First-principles data

[SevenNet-0 (machine-learned potential)] Hg4CdS3Se2 (space group I4mm, no. 107): min. optical phonon freq. at Γ (imag. as negative) = -73.47 cm⁻¹
[DFT-PBEsol] K3Ta2NbO9 (space group Cmmm, no. 65): min. optical phonon freq. at Γ (imag. as negative) = -142.0 cm⁻¹, ⟨ε∞⟩ = 5.771, direction-averaged n(0) = 2.402
[DFT-PBEsol] Y3LuB4 (space group Cm, no. 8), ε_biax = +1.6% in the (001) plane, all other strains zero: min. optical phonon freq. at Γ (imag. as negative) = 114.3 cm⁻¹
[DFT-PBEsol] K4LiI5 (space group R-3m, no. 166): min. optical phonon freq. at Γ (imag. as negative) = 27.29 cm⁻¹, ⟨ε∞⟩ = 3.163, direction-averaged n(0) = 1.778, extraordinary minus ordinary refractive index = -0.005